Computed values

DFT-HSE06 run on m-ZrO₂, N_O-C_O (remark: a level of C_O–N_O may be missing) finished: (-3/+1) transition level above the valence band = 3.63 eV, (-3/+1) transition level below the conduction band = 1.57 eV
r²SCAN with HSE06 band edges run on titanite (CaTiSiO₅) in C2/c, point defect V_Si (remark: further charges may be stable) finished: (-4/-2) transition level above the valence band = 2.16 eV, (-4/-2) transition level below the conduction band = 2.53 eV
DFT-HSE06 run on trigonal AgScP₂Se₆ in P-31c, point defect As_Se finished: (0/+1) donor level above the valence band = 0.14 eV, (0/+1) donor level below the conduction band = 2.24 eV, (-1/0) acceptor level above the valence band = 0.86 eV, (-1/0) acceptor level below the conduction band = 1.53 eV
r²SCAN with HSE06 band edges run on tetragonal HfZr₃O₈ in I-42m, point defect Nd_Zr, Wyckoff site 2b, x = 0, y = 0, z = 0.5 (remark: 4f levels left out) finished: (-1/+1) transition level above the valence band = 0.98 eV, (-1/+1) transition level below the conduction band = 4.85 eV